First-principles data

With DFT-r2SCAN, we obtain for Fe3 Ir1 P2 [Pmc21] a cell volume V (Z = 2) of 138.1 Å³.

Calculations on L21 FeCo2Ga with HISS (remark: doubtful) yield a cell volume V of 199.5 Å³ and a number of formula units Z of 4.

Calculations on Ca1 Mg4 Te5 [I-4] with r2SCAN+rVV10 yield a cell volume V (20 atoms) of 705.0 Å³.

Calculations on Au2 P2 Sr1 [I4/mmm] with mBEEF yield a cell volume V of 197.7 Å³, a number of formula units Z of 2 and a volume per atom of 19.77 Å³.

Calculations on ordered Cd0.75Zn0.25Se [P3m1] with DFT-PBEsol yield a cell volume V of 214.0 Å³, a number of atoms in the cell of 8 and a volume per atom of 26.75 Å³.

With rVV10, we obtain for S1 Te1 W1 [Pm] a cell volume V of 139.0 Å³, a number of atoms in the cell of 6 and a volume per atom of 23.17 Å³.

With DFT-r2SCAN, we obtain for Ta6Ga5 [P63/mmc] a cell volume V of 371.6 Å³ and a number of formula units Z of 2.

With DFT-r2SCAN, we obtain for Co11 Sm1 Ti1 [Imm2] a cell volume V (26 atoms) of 326.0 Å³ and a volume per atom of 12.54 Å³.